SrAl(PO$_{4}$)$_{2}$ (P$\bar{3}$m1) by r2SCAN -> unscreened plasma energy of free electrons 1.33 eV, least unscreened plasma energy over polarisations 1.26 eV, lowest plasmon 1.32 eV, width of clear window above plasmon 7.62 eV, sunlight absorbed by an opaque piece 80 %, daylight through a 10 nm film 93 %